First-principles data

## tetragonal MgScBi (space group P4/nmm)
LAK results
unit-cell volume (6 atoms): 159.7 Å³

## calcium metagermanate perovskite (space group Pnma)
r2SCAN+rVV10 results
unit-cell volume (Z = 4): 205.6 Å³

## hexagonal HfTiNi$_6$ (space group P$\bar{6}$m2)
AM05 results
unit-cell volume: 94.47 Å³
number of formula units Z: 1

## titanium dioxide(B)
PET-OMat-S (machine-learned potential) results
unit-cell volume: 293.5 Å³
number of formula units Z: 8
volume per atom: 12.23 Å³

## triclinic Al$_3$GaP$_4$S$_{12}$Se$_4$ (space group P1)
DFT-PBEsol results
unit-cell volume (24 atoms): 548.6 Å³

## cubic KAg$_3$HfSe$_4$ (space group P$\bar{4}$3m)
GAM results
unit-cell volume: 297.4 Å³
number of formula units Z: 1
volume per atom: 33.05 Å³

## orthorhombic Co$_{14}$NiPt (space group Amm2)
DFT-r2SCAN results
unit-cell volume (Z = 2): 352.0 Å³

## orthorhombic Ir$_2$AgPt$_3$Ni$_2$Al$_8$ (space group Amm2)
DFT-r2SCAN results
unit-cell volume (Z = 2): 439.8 Å³

## trigonal GeSi$_3$O$_8$ (space group P3)
DFT-PBE results
unit-cell volume: 199.3 Å³
number of atoms in the cell: 12

## Si6P2S (space group Pmma)
DFT-r2SCAN results
unit-cell volume: 418.3 Å³
number of atoms in the cell: 18

## tetragonal LaIrSiN (space group P4/nmm)
DFT-r2SCAN results
unit-cell volume: 132.6 Å³
number of formula units Z: 2

## LaAcNiO4 (space group I4mm)
DFT-r2SCAN results
unit-cell volume: 195.9 Å³
number of formula units Z: 2

## hexagonal Ag$_8$VO$_6$ (space group P6$_3$cm)
PBE+U results
unit-cell volume: 471.3 Å³
number of formula units Z: 2

## Hg5Se2Te3 (space group R3m)
Hartree-Fock results
unit-cell volume (hexagonal axes): 1057 Å³
number of formula units Z: 3
volume per atom: 35.23 Å³

## orthorhombic Li$_3$CuMn$_8$O$_{16}$ (space group Pmm2)
r2SCAN+U results
unit-cell volume: 285.6 Å³
number of formula units Z: 1

## Li3BiI6 (space group C2)
r2SCAN+rVV10 results
unit-cell volume: 665.8 Å³
number of atoms in the cell: 20
volume per atom: 33.29 Å³